DFT results

CoSc3 [Immm]
functional: r2SCAN
cell volume: 159.7 Å³
number of atoms in the cell: 8

Cd3HgS3Te [Pmm2]
functional: r2SCAN+SOC
cell volume: 221.2 Å³
number of formula units Z: 1

zinc-blende beryllium polonide
functional: r2SCAN+rVV10
cell volume (Z = 4): 199.9 Å³

Rh5Ru [P2/m]
functional: HSE06
cell volume (Z = 1): 80.57 Å³

Y4MgFe [F-43m]
functional: r2SCAN
cell volume: 2656 Å³
number of formula units Z: 16

ZnMgO2 [P3m1]
functional: rigid-ion Morse (force field)
cell volume (4 atoms): 47.37 Å³

CuAu-type HgZr
functional: PBEsol
cell volume (Z = 1): 40.94 Å³

Nb4CdCaO12 [C2/m]
functional: r2SCAN
cell volume: 468.6 Å³
number of formula units Z: 2

InSbNi2O6 [R3]
functional: MACE-MPA-0 (machine-learned potential)
cell volume (hexagonal axes, Z = 3): 343.4 Å³

MnCdTe2 [R3m]
functional: PBEsol
remark: not the ground state
cell volume (hexagonal axes): 387.0 Å³
number of atoms in the cell: 12

W8Al [I4/mmm]
functional: EAM (force field)
cell volume: 289.9 Å³
number of atoms in the cell: 18

AlAu2Ti [P63/mmc]
functional: HSE06
cell volume: 137.3 Å³
number of atoms in the cell: 8

Mo2Nb3WC3 [P3m1]
functional: r2SCAN
cell volume (9 atoms): 119.3 Å³

Ta6CN5 [Amm2]
functional: PET-MAD-S 1.6 (machine-learned potential)
cell volume: 277.5 Å³
number of atoms in the cell: 24

Ba2Ga3Al4Si [P-4m2]
functional: PBEsol
cell volume: 218.2 Å³
number of formula units Z: 1

PbSnCe2O6 [R3]
functional: PBE
cell volume (hexagonal axes, Z = 3): 523.5 Å³

GaAlIn2Se4 [I-42m]
functional: LDA
cell volume: 380.9 Å³
number of formula units Z: 2

Heusler Co2MoSi [Fm-3m]
functional: SevenNet-l3i5 (machine-learned potential)
cell volume: 196.3 Å³
number of formula units Z: 4

3R-tungsten disulfide [R3m]
functional: optB88-vdW
cell volume (hexagonal axes, Z = 3): 165.8 Å³

HfFe2SrO6 [P4/mmm]
functional: LDA
cell volume (Z = 1): 97.94 Å³

Ba3In2WO9 [P-3m1]
functional: HSE06
cell volume: 215.7 Å³
number of atoms in the cell: 15

Zn3Ag5 [P2/m]
functional: r2SCAN
cell volume: 128.1 Å³
number of formula units Z: 1

Rh4Sc4TeS3 [P-43m]
functional: r2SCAN
cell volume (12 atoms): 216.9 Å³

PdRuTi4 [P4/mmm]
functional: r2SCAN+SOC
cell volume (Z = 1): 92.97 Å³